First-principles data

When ZrOSe [P213] is calculated with derived from a search for surface states (r2SCAN) (remark: may differ on a face or cut of like energy), the semilocal E<sub>g</sub>(surface)/E<sub>g</sub>(bulk) is 97 %.
We ran derived from a search for surface states (r2SCAN) on chalcopyrite CuBSe2 [I-42d] and found that its semilocal E<sub>g</sub>(surface)/E<sub>g</sub>(bulk) is 66 %.